Simulation summary

TaO₅As (space group Pca2₁) was studied in r2SCAN meta-GGA, where its calculated E_g^dir equals 4.29 eV. Within r²SCAN+rVV10, HgTl₂Se₂ (space group Ibam) is found to have a calculated E_g^dir of 0.86 eV. Within HSE06 hybrid DFT, Rb2TlAsI6 (space group Fm-3m) is found to have a calculated E_g^dir of 1.14 eV. InTlSi₂Se₆ (space group P1) was studied in HSE06 hybrid DFT, where its calculated E_g^dir equals 3.23 eV. Within r²SCAN+rVV10, NaAuF₄ (sodium tetrafluoroaurate(III)) (space group I4/mcm) is found to have a calculated E_g^dir of 2.55 eV. CdAuLaP₂ (space group P3m1) was studied in r2SCAN meta-GGA, where its calculated E_g^dir equals 0.46 eV. Within HSE06 hybrid DFT, BiAl(BO3)2 (space group R-3) is found to have a calculated E_g^dir of 5.79 eV and a mass density of 5.77 g/cm^3. Within HSE06 hybrid DFT, Ag2Pd3Se4 (space group P21/c) is found to have a calculated E_g^dir of 0.54 eV. ZnCuP (space group F4̄3m) was studied in HSE06 hybrid DFT, where its calculated E_g^dir equals 0.98 eV, its mass density equals 5.79 g/cm^3 and its signed distance to the hull of all other phases (positive above) equals 21 meV/atom. Within r²SCAN+rVV10, RbNaCu2O4 (space group Pmmn) is found to have a calculated E_g^dir of 1.51 eV. Within HSE06 hybrid DFT, ErKO₂ (space group R3̄m) (remark: 4f levels left out) is found to have a calculated E_g^dir of 5.64 eV. Within HSE06 hybrid DFT, SmNaSe₂ (space group R3m) (remark: 4f levels left out) is found to have a calculated E_g^dir of 3.24 eV. Within HSE06 hybrid DFT, Li11Ta3O9F4 (space group Cm) is found to have a calculated E_g^dir of 2.82 eV. K₃FeO₄ (potassium ferrate(V)) (space group P2₁/m) was studied in r2SCAN meta-GGA, where its calculated E_g^dir equals 0.91 eV. Within HSE06 hybrid DFT, GaPdTiLi (space group F4̄3m) is found to have a calculated E_g^dir of 1.70 eV. AgLiCl₂ (space group P4/mmm) was studied in HSE06 hybrid DFT, where its calculated E_g^dir equals 5.23 eV.